{"compound": "matlockite-type SrBrF", "space_group": "P4/nmm", "method": "vdW-DF3-opt2", "magnetic moment per formula unit [μB]": 0.00}
{"compound": "ottemannite Sn2S3", "space_group": "Pnma, no. 62", "method": "HSE06+D3", "net moment [μB per formula unit]": 0.00}
{"compound": "cubic Ru4LaCa", "space_group": "F-43m, no. 216", "method": "PBE", "total magnetic moment [μB per formula unit]": 1.37}
{"compound": "tetragonal Bi2Ni2La", "space_group": "P4/nmm, no. 129", "method": "r2SCAN", "magnetic moment per formula unit [μB]": 0.00}
{"compound": "AgO", "space_group": "R-3", "method": "r2SCAN", "net magnetic moment [μB per formula unit]": 0.05}
{"compound": "orthorhombic Pt2CuCaO6", "space_group": "Cmmm, no. 65", "method": "r2SCAN+U", "total magnetic moment per formula unit [μB]": 0.00}
{"compound": "half-Heusler IrZrSb", "method": "r2SCAN", "magnetic moment per formula unit [μB]": 0.00}
{"compound": "tetragonal CdNiPt4", "space_group": "P4/mmm, no. 123", "method": "HSEsol", "remark": "doubtful; another spin order may be lower", "net moment [μB per formula unit]": 1.79}
{"compound": "tetragonal RuKO2F", "space_group": "I41/a, no. 88", "method": "r2SCANh", "magnetic moment [μB per formula unit]": 0.00}
{"compound": "monoclinic PuTl3F7", "space_group": "Cm, no. 8", "method": "r2SCAN+U", "magnetic moment [μB/formula unit]": 4.00}
{"compound": "VSn3S8", "space_group": "P2/m", "method": "PBE+D3(BJ)", "remark": "another spin order may be lower", "net moment [μB/formula unit]": 0.69}
{"compound": "tetragonal MnGeIrO6", "space_group": "P-421m, no. 113", "method": "r2SCAN", "magnetic moment [μB per formula unit]": 0.00}
{"compound": "rhombohedral Y2CSe", "space_group": "R-3m, no. 166", "method": "rev-vdW-DF2", "net moment [μB per formula unit]": 0.00}
{"compound": "monoclinic S4I", "space_group": "P2/c, no. 13", "method": "r2SCAN+D4", "magnetic moment per formula unit [μB]": 0.00}
{"compound": "cubic TlPtHo4", "space_group": "F-43m, no. 216", "method": "r2SCAN", "remark": "4f moments left out", "net moment [μB/formula unit]": 0.00}
{"compound": "monoclinic V4NiCuO12", "space_group": "C2, no. 5", "method": "r2SCAN+U", "remark": "the magnetic order is undecided", "magnetic moment [μB per formula unit]": 3.00}